MgCdSe2 (Pmc21, #26), electron carriers by HSE06 + spin-orbit coupling => highest power factor over relaxation time (300 K) 1.7 ×10¹⁰ W/(m K² s), highest power factor over relaxation time (600 K) 4.6 ×10¹⁰ W/(m K² s), highest power factor over relaxation time (900 K) 8.3 ×10¹⁰ W/(m K² s)
triclinic NbS3 by G0W0 from r2SCAN (with r2SCAN's spin-orbit coupling added) => computed least direct gap by G0W0 with spin-orbit coupling 1.37 eV, computed excess of the least direct gap over the band gap by G0W0 with spin-orbit coupling 0.26 eV